Calculated properties

r²SCAN+rVV10 gives the (100) face of ordered Cd0.75Zn0.25Se (space group P-43m) (half a plane of Cd termination above 2 Se) a surface energy of 0.6 J/m2.
hybrid DFT (HSE06) gives a beryllium self-interstitial in K4BeP2 (space group R-3m) (remark: further charges may be stable) a transition level above valence band (+2/+1) of 1.27 eV, a transition level below conduction band (+2/+1) of 0.62 eV, a transition level above valence band (+1/0) of 1.50 eV and a transition level below conduction band (+1/0) of 0.39 eV.